Simulation summary

Q: What does r2SCAN+U give for rhombohedral Mg₂FePtO₆ (R3, rhombohedral)?
A: The m(Fe) is 3.87 μ_B and the m(Pt) is -0.22 μ_B.

Q: What does r2SCAN+rVV10 give for orthorhombic Ba₂PdUS₅ (Cmc2₁, orthorhombic)?
A: The m(Pd) is -0.12 μ_B and the m(U) is 1.52 μ_B.

Q: What does r2SCAN meta-GGA give for orthorhombic Sr₂PaH₈ (Immm, orthorhombic)?
A: The m(Pa) is 0.74 μ_B.

Q: What does r2SCAN meta-GGA give for triclinic Co₄Ni₇Ir (P-1, triclinic)?
A: The m(Ir) is 0.69 μ_B.

Task: estimate the r2SCAN meta-GGA result for tetragonal MnNi₂Cu (I4/mmm, tetragonal).
Answer: m(Mn) 3.56 μ_B, m(Ni) 0.50 μ_B and m(Cu) 0.04 μ_B

Q: What does r2SCAN meta-GGA give for trigonal Pd₂Pt₇ (P-31m, trigonal)?
A: The m(Pd) is 0.17 μ_B.

Task: estimate the r2SCAN meta-GGA result for monoclinic ScCo₃Zn₉ (C2/m, monoclinic).
Answer: m(Sc) 0.06 μ_B

Q: What does r2SCAN meta-GGA give for orthorhombic La₂Ni₉In (Cmmm, orthorhombic)?
A: The m(La) is -0.05 μ_B.

Task: estimate the r2SCAN meta-GGA result for tetragonal Fe₂Rh₄ZnGa (P4/mmm, tetragonal).
Answer: m(Rh) 0.64 μ_B

Task: estimate the r2SCAN meta-GGA result for orthorhombic V₃MnIr₄ (Cmmm, orthorhombic).
Answer: m(Mn) 3.27 μ_B

Task: estimate the r2SCAN+U result for LaMnCrO6 (P-31c).
Answer: m(Mn) 2.56 μ_B, m(Cr) 1.16 μ_B and m(O) -0.06 μ_B

Task: estimate the r2SCAN meta-GGA result for orthorhombic MnRh₆In₅ (Cmmm, orthorhombic).
Answer: m(Mn) 4.15 μ_B

Q: What does r2SCAN meta-GGA give for trigonal GdPtSbO₆ (P312, trigonal)?
A: The m(Gd) is 6.87 μ_B.

Q: What does r2SCAN meta-GGA give for cubic Pu₃CSb (Pm-3m, cubic)?
A: The m(Pu) is 4.62 μ_B, the m(C) is -0.45 μ_B and the m(Sb) is -0.17 μ_B.

Task: estimate the r2SCAN meta-GGA result for cubic MgTiFe₄ (F-43m, cubic).
Answer: m(Mg) -0.17 μ_B, m(Ti) -1.36 μ_B and m(Fe) 2.50 μ_B

Task: estimate the r2SCAN meta-GGA result for rhombohedral MnFe₃Co₈Ga₄ (R-3m, rhombohedral).
Answer: m(Mn) 3.06 μ_B

Task: estimate the r2SCAN+rVV10 result for tetragonal Ag₂MgSbS₄ (I-4, tetragonal).
Answer: m(Sb) 0.09 μ_B and m(S) 0.13 μ_B

Q: What does r2SCAN meta-GGA give for triclinic Ba₂PbAmO₆ (P-1, triclinic)?
A: The m(Am) is 4.55 μ_B.

Q: What does r2SCAN meta-GGA give for rhombohedral Sc₃AgC (R-3c, rhombohedral)?
A: The m(Sc) is 0.07 μ_B.

Q: What does r2SCAN meta-GGA give for Ni2Pt3Ag (P-3m1)?
A: The m(Ni) is 1.07 μ_B.

Task: estimate the r2SCAN+rVV10 result for rhombohedral K₄LaCe₃S₈ (R-3m, rhombohedral).
Answer: m(Ce) 0.99 μ_B

Q: What does r2SCAN meta-GGA give for tetragonal CoNiPd₂ (P4/mmm, tetragonal)?
A: The m(Co) is 2.18 μ_B, the m(Ni) is 0.91 μ_B and the m(Pd) is 0.36 μ_B.

Q: What does r2SCAN meta-GGA give for trigonal MgRuIrO₆ (P-31c, trigonal)?
A: The m(Ru) is 1.11 μ_B and the m(Ir) is -0.42 μ_B.

Task: estimate the r2SCAN meta-GGA result for TiNi3Zn2 (P4/mmm).
Answer: m(Ti) 0.37 μ_B